First-principles data

Task: estimate the r2SCAN+rVV10 result for NbMoSe₄ (P6̄m2, No. 187).
Answer: mean Bader effective charge QB of Nb 1.50 e, mean Bader effective charge QB of Mo 1.09 e and mean Bader effective charge QB of Se -0.65 e

Q: What does r²SCAN give for HfTe (P6̄m2, No. 187)?
A: The mean Bader effective charge QB of Hf is 1.28 e and the mean Bader effective charge QB of Te is -1.28 e.

Task: estimate the r²SCAN result for Sc₂TiRh₅Si₂ (P4/mbm, No. 127).
Answer: mean Bader effective charge QB of Sc 1.67 e, mean Bader effective charge QB of Ti 1.50 e, mean Bader effective charge QB of Rh -1.20 e and mean Bader effective charge QB of Si 0.57 e

Task: estimate the r²SCAN result for RbGdO2 (R-3m).
Answer: mean Bader effective charge QB of Rb 0.80 e, mean Bader effective charge QB of Gd 2.08 e and mean Bader effective charge QB of O -1.44 e